formula  symmetry  functional  result
YScIn₂  Pmmm  r2SCAN meta-GGA  mean-field ordering temperature 283 K; TCW 200 K; magnon energy bandwidth 720 meV
hydrohalite (NaCl·2H₂O)  -  r2SCAN+rVV10  calculated bandgap 5.7 eV
SrHCl  P4/nmm  r2SCAN meta-GGA  average Sr Bader charge 1.57 e; average H Bader charge -0.73 e; average Cl Bader charge -0.84 e
Ti₄CoZn₃  P4/mmm  GGA-PBEsol  DOS within ~0.2 eV of EF 0.745 states/eV per atom; Hill shear modulus 32.93 GPa; Young's modulus (Voigt–Reuss–Hill average) 91.58 GPa; single-crystal elastic constant C11 177.9 GPa; single-crystal elastic constant C12 120.1 GPa; single-crystal elastic constant C13 129.2 GPa